{"formula": "Ca3NbPd12", "sg": "P4/mmm, tetragonal", "xc": "r2SCAN", "PDOS(EF) of calcium 3d orbitals per eV per atom of Ca": 0.18, "PDOS(EF) of niobium 4d orbitals per eV per atom of Nb": 0.99, "PDOS(EF) of palladium 4d orbitals per eV per atom of Pd": 0.39}
{"formula": "GaIrSn", "sg": "I4/mmm, tetragonal", "xc": "r2SCAN", "PDOS(EF) of iridium 5d orbitals per eV per atom of Ir": 0.43, "PDOS(EF) of gallium 4s orbitals per eV per atom of Ga": 0.068, "PDOS(EF) of gallium 4p orbitals per eV per atom of Ga": 0.18, "PDOS(EF) of tin 5s orbitals per eV per atom of Sn": 0.15, "PDOS(EF) of tin 5p orbitals per eV per atom of Sn": 0.15}